compound, symmetry, method, result
SbGaAs2, "P3m1, trigonal", PBE+D3(BJ), unit-cell volume 111.2 Å³; number of atoms in the cell 4
Y3Ga5O12 garnet, -, DFT (PBE), unit-cell volume (160 atoms) 1917 Å³
Sr3MgSi8, R32, DFT (PBE), "unit-cell volume (hexagonal axes, Z = 3) 812.6 Å³; volume per atom 22.57 Å³"
PtH, Fm-3m, DFT (PBEsol), unit-cell volume 71.03 Å³; number of formula units Z 4
TlCdInI2Br4, "C2, monoclinic", optB88-vdW, unit-cell volume (Z = 2) 659.0 Å³
Zr2V3Ru, P63/mmc, r2SCAN meta-GGA, unit-cell volume (Z = 2) 197.9 Å³
TaMo6, "Fmmm, orthorhombic", HISS, unit-cell volume (28 atoms) 438.8 Å³
LiPt3, "Pm-3m, cubic", OFR2, unit-cell volume (Z = 1) 56.44 Å³
ordered Hf0.5Ti0.5O2, "R-3m, rhombohedral", revTPSS, unit-cell volume (hexagonal axes) 181.0 Å³; number of atoms in the cell 18
CsGdHgSe3, "Cmcm, orthorhombic", BLYP, unit-cell volume (24 atoms) 866.4 Å³; volume per atom 36.10 Å³
PbZnBr4, "I4_1/amd, tetragonal", r²SCAN+rVV10, unit-cell volume (24 atoms) 792.0 Å³
Mg3ZnO4, "P-43m, cubic", rigid-ion Morse (force field), unit-cell volume 96.02 Å³; number of formula units Z 1; volume per atom 12.00 Å³
Lu5Ni2Sb, "I4/mcm, tetragonal", r2SCAN meta-GGA, unit-cell volume (32 atoms) 715.8 Å³; volume per atom 22.37 Å³
ordered Cd0.4Hg0.4Zn0.2Se, "Imm2, orthorhombic", Stillinger-Weber (force field), unit-cell volume (20 atoms) 535.9 Å³
γ-Ge3N4, -, r2SCAN meta-GGA, unit-cell volume 556.2 Å³; number of formula units Z 8
MgFe2O4, "Imma, orthorhombic", r2SCAN meta-GGA, unit-cell volume 290.7 Å³; number of formula units Z 4; volume per atom 10.38 Å³